DFT results

Task: estimate the DFT-r2SCAN result for Y4GeAs2S (P2/m).
Answer: elastic constant C46 15.6 GPa

Task: estimate the DFT-r2SCAN result for HfO6PtSr2 (C2/m).
Answer: shortest Pt–X distance (X in the first shell) 2.006 Å and first-shell Pt bond distance (max.) 2.009 Å

Task: estimate the DFT-r2SCAN result for AuHfRh (I4mm).
Answer: product of resistivity and electron mean free path along the least favourable axis 22.5 ×10⁻¹⁶ Ω m²

Q: What does rev-vdW-DF2 give for Cl2I4K2Sn (C2/m)?
A: The lowest optical-branch frequency at the BZ center (negative for an imaginary mode) is -30.40 1/cm.

Q: What does r2SCAN+rVV10 give for C5H7BClNO2 (Pc)?
A: The heat of formation is -0.56 eV/atom.

Q: What does DFT-HSE06 give for GeMnOTe (P21/m)?
A: The ion-clamped dielectric constant is 9.39, the index of refraction (n) is 3.06, the optical birefringence is 0.414, the R (below Eg) is 0.258 and the electronic polarizability is 13.5 Å³ per formula unit.

Q: What does DFT-r2SCAN give for LaPt4Sn2 (I4/mcm)?
A: The Im ε_inter at ħω = 0.5 eV is 35, the Im ε_inter at ħω = 0.75 eV is 29, the Im ε_inter at ħω = 1 eV is 25, the Im ε_inter at ħω = 1.25 eV is 19, the Im ε_inter at ħω = 1.5 eV is 16 and the Im ε_inter at ħω = 2 eV is 23.

Task: estimate the DFT-HSE06 result for Li2MgZn5In10Te4Se18 (C2).
Answer: computed minimum direct energy gap 1.81 eV

Q: What does r2SCAN+rVV10 give for ClIS2Sc2 (Pmm2)?
A: The computed minimum direct energy gap is 2.00 eV and the computed band-gap energy (incl. SOC) is 1.82 eV.

Task: estimate the r2SCAN+U result for AsFeO4 (Imma).
Answer: TCW -231 K

Q: What does DFT-PBEsol give for AgBS2 (P21) (remark: without LO-TO splitting)?
A: The ω_max(Γ) is 888 1/cm.

Q: What does DFT-r2SCAN give for Ca4Cu3Si (Pmm2)?
A: The average Bader volume per Ca atom is 16.3 Å3, the average Bader volume per Cu atom is 30.8 Å3 and the average Bader volume per Si atom is 34.1 Å3.